Calculated properties

Compound & Symmetry & Case & Method & Result \\
\hline
Ga2V3O8 & C2/c & - & r2SCAN+U & mean atomic volume 10.8 A^3/atom \\
monoclinic Pd3AuIn & C2/c, No. 15 & - & HSE & density of electronic states g(E) within roughly 0.4 eV on either side of the Fermi level 0.279 states/eV per atom \\
monoclinic C18H17BrN2O2 & P21, No. 4 & - & HSE & calculated smallest valence-to-conduction band separation at the same k-point 4.25 eV; bandgap calculated with spin–orbit coupling (SOC) 4.07 eV \\
tetragonal Ca8Pd5Au & I-4, No. 82 & - & r²SCAN & density of states at the Fermi level with spin-orbit coupling 0.43 per eV per atom \\
FePd9Ga2 & P4/mmm & - & r²SCAN & DOS at E_F 0.72 per eV per atom \\
hexagonal Y3Pt2AuIn3 & P-62m, No. 189 & - & r²SCAN & bare conduction-electron plasma energy E_p 3.90 eV; minimum Drude plasma frequency over polarization directions 2.84 eV; lowest plasmon frequency 11.88 eV; total solar absorptance of an opaque surface 45 %; visible light transmission (VLT) through a 10 nm film 21 %; width of the hyperbolic frequency range 0.00 eV \\
tetragonal BeSiSb2 & I-42d, No. 122 & - & r2SCAN+rVV10 & basal-plane hole effective mass 0.26 mₑ; effective hole mass along the crystallographic c axis 0.27 mₑ \\
orthorhombic Ba6Mg7F26 & Immm, No. 71 & - & r2SCAN+SOC & spin splitting ΔE_VB 0.00 meV; valence-band spin-splitting coefficient α 0.00 eV Å; spin-orbit-induced spin splitting in the conduction band 0.00 meV; coefficient α of the linear-in-k spin splitting in the conduction band 0.00 eV Å \\
C3H5LiO2 & P21/c & - & r2SCAN+rVV10 & m*_h,b 20 mₑ; effective mass of holes at 14° to the ab-plane normal 28 mₑ \\
monoclinic W4S6TeSe & Cm, No. 8 & - & HSE06+D3 & mean atomic volume 19.3 A^3/atom \\
monoclinic AuAsSe & P21/c, No. 14 & - & r2SCAN+SOC & r2SCAN band gap with spin-orbit coupling 0.71 eV \\
monoclinic ZrV2O5 & C2/c, No. 15 & - & r2SCAN+U & site magnetic moment (max.) 1.46 μ_B; magnetization 0.00 T; energy of the lowest non-ferromagnetic order relative to the ferromagnetic state -22 meV per magnetic atom \\
trigonal TlGeRuO6 & P312, No. 149 & - & r²SCAN & paramagnetic Curie–Weiss temperature -321 K \\
Ge2MgS2Te & P3m1 & - & HSE & mean atomic volume 22.7 A^3/atom \\
orthorhombic CuAl2AsSe2 & F222, No. 22 & - & vdW-DF-C09 & hole effective mass (harmonic mean over directions) 0.343 mₑ \\
tetragonal Mg2HgCdSe4 & I-42m, No. 121 & In on the Cd site, optimal growth conditions for forming the defect & r2SCAN+rVV10 with HSE06 band edges & defect formation energy at mid-gap -0.26 eV \\